r2SCAN+rVV10 run on Pnma SrZrO3(010) on P-6m2 WC(10-10) (remark: it rests on a soft mode; an idealized interface; this method failed its lab check) finished: inverse interfacial capacitance density including ionic relaxation = -0.3 m²/F, EOT increase with ions allowed to relax = -0.1 angstrom
r2SCAN+rVV10 run on Pca21 ZrO2(210) on P-6m2 WC(11-20) (remark: an idealized interface; this method failed its lab check) finished: inverse interfacial capacitance density including ionic relaxation = 1.0 m²/F, EOT increase with ions allowed to relax = 0.4 angstrom